We ran PBEsol on Ir₄MnNb₅ (P4/mmm) and found that its heat of formation is -0.4 eV/atom. When V₄Ag₁₁KO₁₆ (Pbca) is calculated with r2SCAN+rVV10, the heat of formation is -1.4 eV/atom. When C₇H₃NF₂ (P1̄) is calculated with r2SCAN+rVV10, the heat of formation is -0.2 eV/atom. We ran HSE06 on Cr₂VS₆ (P3̄1m) (remark: doubtful: it includes the strain energy of another functional's geometry) and found that its heat of formation is -0.7 eV/atom. When ordered Ge₄BiAs₀.₅P₁.₅ (Pm) is calculated with r²SCAN, the heat of formation is 0.3 eV/atom. We ran r2SCAN+rVV10 on Bi₃In₄ (R3̄) and found that its heat of formation is 0.0 eV/atom. When C₃H₆KNO₅ (P2₁/c) is calculated with r2SCAN+rVV10, the heat of formation is -0.9 eV/atom. We ran r²SCAN on AlRuSi (P1̄) and found that its heat of formation is -0.6 eV/atom.